DFT results

[r2SCAN meta-GGA] LuCo5Pt4 (I4/mmm, no. 139) (remark: the magnetic order is undecided): magnetic moment = 10.38 μB/formula unit
[r2SCAN meta-GGA] ScGa2RhO6 (P21/m): M_tot per f.u. = 0.00 μB
[r2SCAN meta-GGA] Cu16Ga15RuSe24S8 (P1): magnetic moment per formula unit = 0.00 μB
[r2SCAN+U] CaBiCr2O8 (F222): M_tot per f.u. = 1.00 μB
[r2SCAN+rVV10] Y2Rh2Zn (Immm, no. 71): total spin moment per formula unit = 0.00 μB
[r2SCAN+U+rVV10] RbMoBr6 (C2/c, no. 15): magnetic moment = 1.00 μB per formula unit
[r2SCAN meta-GGA] Sm3Cu4Ge4 (Immm, no. 71) (remark: 4f moments left out): net magnetic moment = 0.00 μB/formula unit
[r2SCAN meta-GGA] In3AsS2 (Immm): total spin moment per formula unit = 0.00 μB
[DFT (PBEsol)] TiPd2Co (P4/mmm): total spin moment = 0.8 μB per formula unit
[r2SCAN+U] Li2FeTiO4 (Imma, no. 74): magnetic moment = 0.00 μB/formula unit
[DFT (PBEsol)] Nb2CoIr3 (C2/m, no. 12) (remark: another spin order may be lower): net magnetic moment = 0.69 μB per formula unit
[r2SCAN meta-GGA] Cr4MgGa (P4/nmm) (remark: not the ground state; doubtful): total moment μ_tot = 0.30 μB per formula unit